| compound | symmetry | case | method | result |
|---|---|---|---|---|
| Tm6Ni2Sn | Immm | wavelength: 633, thickness: 10 | GGA-PBEsol | least plasma energy over polarisations 1.62 eV; ratio of the second-greatest to the greatest of the three principal plasma energies 0.94; reflectance at 633 nm 56 %; plasmonic quality −ε1/ε2 at 633 nm 0.17; lightness L* 78; redness a* 1 |
| KTe2 | Imm2 | - | r²SCAN | least plasma energy over polarisations 0.66 eV; ratio of the second-greatest to the greatest of the three principal plasma energies 0.86; share of sunlight that a flat surface absorbs 47 %; transmittance of daylight through a film 10 nm thick 52 %; plasmonic quality −ε1/ε2 at 633 nm 1.50; reflectance at 633 nm 58 % |
| Sc5NbN6 | C2/m, No. 12 | - | r²SCAN | least plasma energy over polarisations 4.80 eV; ratio of the second-greatest to the greatest of the three principal plasma energies 0.96; share of sunlight that a flat surface absorbs 51 %; transmittance of daylight through a film 200 nm thick 10 %; plasmonic quality −ε1/ε2 at 555 nm 0.00; reflectance at 555 nm 11 % |
| La6FeSn2 | P-62m, No. 189 | wavelength: 633, thickness: 10 | r²SCAN | least plasma energy over polarisations 1.16 eV; ratio of the second-greatest to the greatest of the three principal plasma energies 0.53; reflectance at 633 nm 56 %; plasmonic quality −ε1/ε2 at 633 nm 0.08; lightness L* 79; redness a* 2 |
| Cs2Cu5NiSe6 | P-4m2, No. 115 | wavelength: 555, thickness: 200 | r²SCAN | least plasma energy over polarisations 1.46 eV; ratio of the second-greatest to the greatest of the three principal plasma energies 0.73; width of the clear window above the lowest plasmon 0.00 eV; reflectance at 555 nm 8 %; plasmonic quality −ε1/ε2 at 555 nm 0.00; lightness L* 41 |
| Y4Bi3Te | I4/mmm | - | r²SCAN | least plasma energy over polarisations 3.22 eV; ratio of the second-greatest to the greatest of the three principal plasma energies 1; share of sunlight that a flat surface absorbs 61 %; transmittance of daylight through a film 200 nm thick 0.00 %; plasmonic quality −ε1/ε2 at 555 nm 0.00; reflectance at 555 nm 39 % |
| BaN4 | I4/mmm, No. 139 | wavelength: 532, thickness: 10 | GGA-PBEsol | least plasma energy over polarisations 3.32 eV; ratio of the second-greatest to the greatest of the three principal plasma energies 0.95; width of the clear window above the lowest plasmon 1.10 eV; reflectance at 532 nm 66 %; plasmonic quality −ε1/ε2 at 532 nm 2.10; lightness L* 85 |